DFT results

compound & symmetry & method & RPA energy of the ferromagnetic state relative to the most stable antiparallel order [meV per magnetic atom] \\
\hline
Al2Mo4O9 & P-3c1 & derived from the RPA on the spins' coupling (on r2SCAN+U's orbitals) & 660 \\